Computed values

Al(100) contact to c-BN(110); r2SCAN+rVV10 with HSE06 band edges (remark: this method failed a lab check: a barrier's change between two metals on one substrate); E<sub>c</sub> − E<sub>F</sub> at the interface 3.07 eV; E<sub>F</sub> − E<sub>v</sub> at the interface 2.72 eV
Er3Si5 on Si(111), with segregated Al; r2SCAN with HSE06 band edges (remark: this method failed its lab check; 4f levels left out); E<sub>c</sub> − E<sub>F</sub> at the interface 0.72 eV; E<sub>F</sub> − E<sub>v</sub> at the interface 0.40 eV
Ti<sub>3</sub>Al(0001) contact to hexagonal Si<sub>3</sub>N<sub>4</sub>(10-10); r2SCAN+rVV10 with HSE06 band edges (remark: this method failed a lab check: a barrier's change between two metals on one substrate); E<sub>c</sub> − E<sub>F</sub> at the interface 2.93 eV; E<sub>F</sub> − E<sub>v</sub> at the interface 2.86 eV
Er<sub>3</sub>Si<sub>5</sub> on a Si(100) substrate, with Be segregated at the interface; r2SCAN with HSE06 band edges (remark: this method failed its lab check; 4f levels left out); E<sub>c</sub> − E<sub>F</sub> at the interface 0.18 eV; E<sub>F</sub> − E<sub>v</sub> at the interface 0.94 eV